Simulation summary

amorphous Li₂O/B₂O₃-doped SiO₂ (6.6 mol% Li₂O and 3.9 mol% B₂O₃) by r2SCAN+rVV10 (remark: a learned potential made the glass) => Cahill-Pohl minimum thermal conductivity at 300 K 1.0 W/(m K), Cahill-Pohl minimum thermal conductivity at high temperature 1.2 W/(m K), longitudinal speed of sound 5.71 km/s, transverse speed of sound 3.43 km/s
amorphous In₂O₃-SiO₂ (27.6 mol% SiO₂, balance In₂O₃) by r2SCAN+rVV10 (remark: a learned potential made the glass) => Cahill-Pohl minimum thermal conductivity at 300 K 0.90 W/(m K), Cahill-Pohl minimum thermal conductivity at high temperature 1.0 W/(m K), longitudinal speed of sound 4.99 km/s, transverse speed of sound 2.50 km/s
amorphous Se₆₈Ge₂₃As₉ by r2SCAN+rVV10 (remark: a learned potential made the glass; its conductivities tend to be high) => Cahill-Pohl minimum thermal conductivity at 300 K 0.25 W/(m K), Cahill-Pohl minimum thermal conductivity at high temperature 0.25 W/(m K), longitudinal speed of sound 2.13 km/s, transverse speed of sound 1.15 km/s
amorphous Si84Na16 oxide by r2SCAN+rVV10 (remark: a learned potential made the glass) => Cahill-Pohl minimum thermal conductivity at 300 K 1.0 W/(m K), Cahill-Pohl minimum thermal conductivity at high temperature 1.2 W/(m K), longitudinal speed of sound 5.68 km/s, transverse speed of sound 3.41 km/s
amorphous Ta55Al18Nb16Hf11 oxide by r2SCAN+rVV10 (remark: a learned potential made the glass) => Cahill-Pohl minimum thermal conductivity at 300 K 0.79 W/(m K), Cahill-Pohl minimum thermal conductivity at high temperature 0.85 W/(m K), longitudinal speed of sound 4.11 km/s, transverse speed of sound 2.29 km/s
amorphous Ta₂O₅-BaO-Ga₂O₃-GeO₂ (29 mol% BaO, 18.3 mol% GeO₂ and 13 mol% Ga₂O₃, balance Ta₂O₅) by r2SCAN+rVV10 (remark: a learned potential made the glass) => Cahill-Pohl minimum thermal conductivity at 300 K 0.70 W/(m K), Cahill-Pohl minimum thermal conductivity at high temperature 0.75 W/(m K), longitudinal speed of sound 3.93 km/s, transverse speed of sound 2.08 km/s
amorphous S₅₈As₄₂ by r2SCAN+rVV10 (remark: a learned potential made the glass; its conductivities tend to be high) => Cahill-Pohl minimum thermal conductivity at 300 K 0.32 W/(m K), Cahill-Pohl minimum thermal conductivity at high temperature 0.33 W/(m K), longitudinal speed of sound 2.51 km/s, transverse speed of sound 1.35 km/s
amorphous SnO₂-Ga₂O₃-ZnO (15.6 mol% Ga₂O₃ and 11.6 mol% ZnO, balance SnO₂) by r2SCAN+rVV10 (remark: a learned potential made the glass) => Cahill-Pohl minimum thermal conductivity at 300 K 0.99 W/(m K), Cahill-Pohl minimum thermal conductivity at high temperature 1.1 W/(m K), longitudinal speed of sound 5.31 km/s, transverse speed of sound 2.75 km/s
amorphous Nb₂O₅-HfO₂-La₂O₃-TiO₂ (28.6 mol% Nb₂O₅, 14.3 mol% La₂O₃ and 14.3 mol% TiO₂, balance HfO₂) by r2SCAN+rVV10 (remark: a learned potential made the glass) => Cahill-Pohl minimum thermal conductivity at 300 K 0.85 W/(m K), Cahill-Pohl minimum thermal conductivity at high temperature 0.94 W/(m K), longitudinal speed of sound 4.76 km/s, transverse speed of sound 2.41 km/s
amorphous As33Sb26Se41 by r2SCAN+rVV10 (remark: a learned potential made the glass; its conductivities tend to be high) => Cahill-Pohl minimum thermal conductivity at 300 K 0.27 W/(m K), Cahill-Pohl minimum thermal conductivity at high temperature 0.28 W/(m K), longitudinal speed of sound 2.31 km/s, transverse speed of sound 1.22 km/s
amorphous Sn₀.₅₂In₀.₃₈Zn₀.₁O₁.₇₁ by r2SCAN+rVV10 (remark: a learned potential made the glass) => Cahill-Pohl minimum thermal conductivity at 300 K 0.92 W/(m K), Cahill-Pohl minimum thermal conductivity at high temperature 1.0 W/(m K), longitudinal speed of sound 5.05 km/s, transverse speed of sound 2.56 km/s